Simulation summary

| formula | symmetry | system | functional | result |
|---|---|---|---|---|
| SrHfV2O8(001) surface | C2/m | top layer a half layer of Sr, then O | r2SCAN meta-GGA | outer atoms move out from slab middle (Sr) -0.34 Å |
| Si(211) surface | Ia-3 | top layer Si, then Si, Si and 2 Si | r2SCAN meta-GGA | outer atoms move out from slab middle (Si) -0.74 Å |
| Mn5Ge3(10-10) surface | P6_3/mcm | top layer Ge, then Mn | r2SCAN meta-GGA | outer atoms move out from slab middle (Ge) 0.20 Å |
| La2NiScO6(010) surface | P2_1/c | top layer O, then O and La2NiScO2 | r²SCAN+U | outer atoms move out from slab middle (O) -0.31 Å |
| SrAu2F12(001) surface | P-4m2 | top layer F, then AuF4 | r²SCAN+rVV10 | outer atoms move out from slab middle (F) 0.00 Å |
| Mg4TiN4(001) surface | P-1 | top layer a half layer of Mg, then N | r2SCAN meta-GGA | outer atoms move out from slab middle (Mg) 0.01 Å |
| Cs3YF6(110) surface | I4/mmm | top layer a half layer of Cs, then 2 F | r2SCAN meta-GGA | outer atoms move out from slab middle (Cs) -0.55 Å |
| Ag2PO3F(001) surface | C2/c | top layer a half layer of Ag, then F | r2SCAN meta-GGA | outer atoms move out from slab middle (Ag) -1.12 Å |
| Ag5BiO4(001) surface | P2_1/c | top layer Ag, then O | r2SCAN meta-GGA | outer atoms move out from slab middle (Ag) -0.63 Å |
| RhCu2(01-11) surface | P-3m1 | top layer RhCu2, then RhCu2 | r2SCAN meta-GGA | outer atoms move out from slab middle (Cu) -0.09 Å; outer atoms move out from slab middle (Rh) 0.03 Å |
| Ba(N3)Cl(011) surface | P2_1/m | top layer 3 N, then Cl | r2SCAN meta-GGA | outer atoms move out from slab middle (N) -0.18 Å |
| Ca2PO3N(001) surface | Pnma | top layer Ca, then 2 O | r2SCAN meta-GGA | outer atoms move out from slab middle (Ca) -0.19 Å |
| KAuF6(11-20) surface | R-3m | top layer 2 F, then KAuF2 | r2SCAN meta-GGA | outer atoms move out from slab middle (F) 0.05 Å |
| BaPt4Si4 | I4/m | (310) surface, ending in Si over Pt | r2SCAN meta-GGA | outer atoms move out from slab middle (Si) -0.18 Å |
| Heusler Rh2CuSn | Fm-3m | (111) surface, ending in half a plane of Cu over Rh | r2SCAN meta-GGA | outer atoms move out from slab middle (Cu) -0.20 Å |
| UCu4Ag(100) surface | F-43m | top layer a half layer of Ag, then 2 Cu | r2SCAN meta-GGA | outer atoms move out from slab middle (Ag) -0.23 Å |
| C7H5LaO7S(100) surface | P-1 | top layer H (out of 4 H), then H, O, O, O, C, 3 H (out of 4 H) and LaO | r²SCAN+rVV10 | outer atoms move out from slab middle (H) -0.96 Å |
| BeGeN2 | I-42d | (101) surface, ending in half a plane of N over Be | r2SCAN meta-GGA | outer atoms move out from slab middle (N) -0.04 Å |
| baddeleyite-type TaON(11-1) surface | - | top layer O, then N | r2SCAN meta-GGA | outer atoms move out from slab middle (O) -0.08 Å |
| Sr3Al2As4 | C2/c | (110) surface, ending in AlAs over Sr | r²SCAN+rVV10 | outer atoms move out from slab middle (Al) -0.45 Å; outer atoms move out from slab middle (As) 0.19 Å |
| Na2GeTeO6 | P-31c | (11-24) surface, ending in NaO over GeTeO4 | r2SCAN meta-GGA | outer atoms move out from slab middle (Na) 0.27 Å; outer atoms move out from slab middle (O) 0.27 Å |
| Zr4Al3C6(10-10) surface | P6_3/mmc | top layer a half layer of Zr4C2, then Zr2Al3C5 | r2SCAN meta-GGA | outer atoms move out from slab middle (C) -0.32 Å |
| HgZn3S4 | Pmn21 | (110) surface, ending in S over Zn and S | r2SCAN meta-GGA | outer atoms move out from slab middle (S) 0.08 Å |
| Cd2OS(110) surface | I-42d | top layer Cd, then OS | r2SCAN meta-GGA | outer atoms move out from slab middle (Cd) -0.42 Å |